DFT results

crystal	space group	case	functional	remark	result
CdZnSSe	R3m	-4.5% uniaxial strain along [0001]	r²SCAN	-	cell volume per atom 23.6 A^3/atom
glassy 85.7SiO2-14.3Sc2O3 (mol%)	-	-	HSE	a learned potential made the glass	calculated E_g (with band tails) 5.705 eV
CuHfInSe3	P21/m	-	r2SCAN with spin–orbit coupling	-	E_g (r2SCAN+SOC) 0.64 eV
O5P2	Fdd2	(010) facet, O-terminated, with P beneath, from the bulk band edges	r²SCAN	-	surface electron affinity 5.42 eV
CsCu2F7	C2/c	-	r²SCAN	-	ΔE_hull 66 meV per atom; cohesive energy (E_coh) 3.38 eV/atom; density 4.23 g/cm3
Cl4OW	I4	-	r2SCAN0	without LO-TO splitting	highest optical phonon frequency at Γ 904 cm^-1
MoBr3	C2/m	-	r²SCAN	-	maximum spin magnetic moment on a single atom 2.312 μ_B
CaRu2Al3	P4/mmm	-	HSE	-	bulk modulus B_0 113 GPa
DyNi2P2	I4/mmm	-	r²SCAN	-	Fermi-level DOS projected onto Dy 5d orbitals (per eV per Dy atom) 0.28; Fermi-level DOS projected onto Ni 3d orbitals (per eV per Ni atom) 0.37; Fermi-level DOS projected onto P 3p orbitals (per eV per P atom) 0.18
Ba2FeHO14P4	P1	-	HSE	-	maximum absolute site-projected moment within Fe spheres 4.11 μ_B
La4N2S3	C2/c	-	r²SCAN	-	second-order elastic constant C44 30.4 GPa; second-order elastic constant C55 40.4 GPa; second-order elastic constant C66 34.4 GPa; second-order elastic constant C15 1.0 GPa; second-order elastic constant C25 -12.1 GPa; second-order elastic constant C35 -10.8 GPa
CuHf3N4	Pm-3m	-	GGA-PBEsol	without LO-TO splitting	highest optical phonon frequency at Γ 563 cm^-1